Computed values

crystal  space group  method  electronic dielectric permittivity εel (r2SCAN meta-GGA)
Ba3Pb2B3O9Cl  C2221, No. 20  DFT (r2SCAN)  3.62
Zn3HgS4  Pmn21, No. 31  DFT (r2SCAN)  6.01
Zn2HgTe3  Cc, No. 9  DFT (r2SCAN)  9.40
Hf3TeS5  P31m, No. 157  DFT (r2SCAN)  8.50
perfluoromethane phase II  -  DFT (r2SCAN)  1.69